Computed values

Q: What does DFT (r2SCAN) give for Sr2GaSe4 (space group P21/c)?
A: The lowest zone-center optical phonon frequency (negative if imaginary) is 21.79 cm-1.

Task: estimate the SevenNet-l3i5 (machine-learned potential) result for Au2RbKCs2P2 (space group Pm).
Answer: lowest zone-center optical phonon frequency (negative if imaginary) 34.28 cm-1